DFT results

* cubic Mg3HgTe4 (P-43m, #215), uniaxial [001] strain of +1.5%: r²SCAN lowest optical phonon frequency at Γ (imaginary shown as negative) 33.40 cm-1
* rhombohedral In5B2AsSb6 (R3m, #160): PET-OMAD-S (machine-learned potential) lowest optical phonon frequency at Γ (imaginary shown as negative) 18.53 cm-1
* cubic InZn2Sn (Fm-3m, #225): GGA-PBEsol lowest optical phonon frequency at Γ (imaginary shown as negative) 75.91 cm-1
* rhombohedral K3AuC4N4 (R3c, #161): r²SCAN+D3(BJ)-ATM lowest optical phonon frequency at Γ (imaginary shown as negative) 33.32 cm-1, mean high-frequency relative permittivity 2.596, directionally averaged long-wavelength refractive index 1.611, extraordinary minus ordinary refractive index -0.024